DFT results

Q: What does HSE give for Cs2TlMg2Br7 in I4/mmm?
A: The theoretical bandgap energy is 4.50 eV.

Q: What does r²SCAN+SOC give for electrons in C3H12NNaO8P2 in P-1?
A: The (S²σ/τ)_max at T = 300 K is 5.4 ×10¹⁰ W/(m K² s), the (S²σ/τ)_max at T = 600 K is 11 ×10¹⁰ W/(m K² s) and the (S²σ/τ)_max at T = 900 K is 14 ×10¹⁰ W/(m K² s).

Task: estimate the r²SCAN result for Cm4SiS3 in I4/mmm.
Answer: electric field gradient Vzz at Si -0.84 ×10²¹ V/m² and Si-site field-gradient asymmetry parameter 0.27

Q: What does r²SCAN+rVV10 give for Ba2Pd2Al in R-3m?
A: The electric field gradient Vzz at Pd is 6.20 ×10²¹ V/m², the Pd-site field-gradient asymmetry parameter is 0.00, the Pd quadrupolar coupling magnitude is 98.9 MHz, the highest NQR transition frequency for Pd is 29.7 MHz and the electric field gradient Vzz at Al is 2.66 ×10²¹ V/m².

Q: What does r²SCAN+rVV10 give for P4/mmm CoPt(100) on C2/m Al2O3(100)?
A: The shortest film–substrate distance is 2.27 Å and the potential step due to the interface dipole is 0.76 eV.

Q: What does PBE+U give for orthorhombic perovskite TbFeO3 (remark: 4f moments left out)?
A: The spin moment of iron is 3.83 Bohr magnetons.
Experiment gives it an ordered moment of 4.8 μB (for Fe, 1.5 K, neutron diffraction).

Q: What does r²SCAN+rVV10 give for amorphous As31Sb26Se18S25 (remark: a learned potential made the glass)?
A: The ε∞ is 10.5 and the static relative permittivity is 23.6.

Q: What does r²SCAN give for Ti9Cr4Ni in P63/mmc?
A: The average atomic basin volume of titanium from Bader analysis is 13.6 Å3, the average atomic basin volume of chromium from Bader analysis is 18.6 Å3 and the average atomic basin volume of nickel from Bader analysis is 21.8 Å3.